crystal  space group  functional  result
RbLiGeF6  P312  PBEsol  unit-cell volume (Z = 1) 139.1 Å³
YAgSe2  C2/m  SevenNet-l3i5 (machine-learned potential)  unit-cell volume (16 atoms) 421.8 Å³
Ba2PdAu  Fm-3m  r²SCAN  cell volume 484.0 Å³; number of atoms in the cell 16
VCoP  Pnma  PBE  volume of the conventional unit cell (Z = 4) 137.3 Å³